Simulation summary

1. Ru1 Y2 Zn2 in Immm, No. 71: r2SCAN ⟨ε$_2$^inter⟩ (800–2500 nm) 35
2. Ag1 Ba1 Ge1 in Pmma, No. 51: r2SCAN ⟨ε$_2$^inter⟩ (800–2500 nm) 13
3. Ga5 Ir1 Sc1 in P4/mmm, No. 123: r2SCAN ⟨ε$_2$^inter⟩ (800–2500 nm) 32
4. Ca3NiIn3Si2 in P-62m: r2SCAN ⟨ε$_2$^inter⟩ (800–2500 nm) 23